Crystal & Space group & Functional & Result \\
\hline
monoclinic Ca3Cd7(OH)10Cl10 & P2_1/m, no. 11 & HSE06+D3 & magnetic moment 0.00 μB/formula unit \\
InTiMo2O6 & Amm2 & r²SCAN0 & total magnetic moment per formula unit 1.0 μB \\